Calculated properties

With r2SCAN+rVV10, we obtain for NpCu2I6 (C2/m) a Js of 0.10 T and a spin polarization P at the Fermi energy of 78 %.
With r2SCAN meta-GGA, we obtain for Co8Mg3Sc (P3m1) a Js of 0.88 T and a spin polarization P at the Fermi energy of -57 %.
With r2SCAN+rVV10, we obtain for NpS3 (P2_1/m) a Js of 0.37 T and a spin polarization P at the Fermi energy of 100 %.
With r2SCAN meta-GGA, we obtain for LaCrMnC2 (I-4m2) a Js of 0.21 T and a spin polarization P at the Fermi energy of 12 %.
With r2SCAN meta-GGA, we obtain for Co8Si (I4/mmm) a Js of 1.66 T and a spin polarization P at the Fermi energy of -53 %.
With r2SCAN+U, we obtain for USrRbBr6 (P-31c) a Js of 0.092 T.
With r2SCAN meta-GGA, we obtain for Mn3Nb2Ti (P4/mmm) a Js of 0.072 T and a spin polarization P at the Fermi energy of -51 %.
Calculations on BiCu5Y12 (Immm) with r2SCAN meta-GGA yield a Js of 0.023 T and a spin polarization P at the Fermi energy of -2 %.